Calculated properties

At the r2SCAN with HSE06's shift level, melt-quenched amorphous In$_2$O$_3$-Ga$_2$O$_3$-ZnO-SnO$_2$ (molar ratio 51.7:17.8:16.9:13.6) (remark: a learned potential made the glass) shows a real part of the refractive index at 633 nm of 2.080.